Calculated properties

At the r2SCAN+rVV10 level, K2ZnSiTe4 in I-42m shows a B/G ratio of 1.58, a speed of sound (longitudinal) of 3.09 km s⁻¹, a vt of 1.81 km s⁻¹, a Debye sound velocity vD of 2.00 km s⁻¹, a Debye temp. of 190 K and a lower limit of lattice thermal conductivity of 0.38 W/m-K.

At the r2SCAN level, Sr2RhSnO6 in P21/c, monoclinic shows a strontium electric field gradient (Vzz) of 4.77 ×10²¹ V/m², an EFG asymmetry parameter η at the Sr site of 0.88, a magnitude of the Sr quadrupole coupling constant of 35.1 MHz, a max. NQR freq. (Sr) of 5.47 MHz, a rhodium electric field gradient (Vzz) of -15.5 ×10²¹ V/m² and an EFG asymmetry parameter η at the Rh site of 0.48.